Simulation summary

InAlN2 (space group P4/mmm, No. 123)
functional: PBEsol
cell volume: 42.90 Å³
number of formula units Z: 1

TaK3S4 (space group P-43m, No. 215)
functional: r2SCAN
cell volume: 469.1 Å³
number of formula units Z: 1
volume per atom: 58.63 Å³